Simulation summary

DFT (r2SCAN) predicts that CoAgCs₃O₄ in P1 has a magnetic moment of 0.00 μB/formula unit. PBE+U predicts that Rb2Mn2O3F2 in C2/m (remark: another spin order may be lower) has a total spin moment per formula unit of 8.00 μB. DFT (r2SCAN) predicts that W2MnB2 in P4/mbm (remark: other calculations of this phase find no net moment) has a total spin moment of 2.46 μB/formula unit. r²SCAN+rVV10 gives BiLa₃Se₆ in Cmc2₁ a total spin moment of 0.00 μB per formula unit. r²SCAN+U gives Ni₃La₄O₁₂ in R3̄ (remark: the magnetic order is undecided) a net magnetic moment of 0.00 μB per formula unit. DFT (r2SCAN) predicts that TaKB₂O₆ in Pmn2₁ has a magnetic moment per formula unit of 0.00 μB. PBE+D3(BJ) predicts that VWS₂Se₂ in P6̄m2 has a total spin moment of 0.68 μB/formula unit. r²SCAN+rVV10 gives monoclinic NiNaO₂ (remark: the magnetic order is undecided) a net magnetic moment per f.u. of 1.0 μB. DFT (r2SCAN) predicts that AgMn₈La₁₈Sb₃₆ in C2 (remark: the magnetic order is undecided) has a magnetic moment of 35.68 μB per formula unit. r²SCAN0 predicts that MgHfO3 in R3c has a total spin moment of 0.00 μB per formula unit. hybrid DFT (HSE06) gives TiScY₂O₆ in R3̄ (remark: another spin order may be lower) a net moment of 1.0 μB/formula unit. hybrid DFT (HSE06) gives VCrSe4 in P2/m (remark: other calculations of this phase find no net moment) a total spin moment of 3.41 μB per formula unit.